PBEsol+DMFT run on AgCu2GaS4 [I-42m] finished: Sommerfeld coefficient γ = 16.816 mJ/(mol K²)
PBEsol+DMFT run on Co3IrAl2Ga2 [Pmmm, no. 47] finished: Sommerfeld coefficient γ = 13.760 mJ/(mol K²)
PBEsol+DMFT run on Sn2TiSe3Te3 [P3m1, no. 156] finished: Sommerfeld coefficient γ = 5.526 mJ/(mol K²)
PBEsol+DMFT run on Nb2Cr3Mo [R-3m, no. 166], -0.5% equibiaxial strain in (0001) finished: Sommerfeld coefficient γ = 22.026 mJ/(mol K²)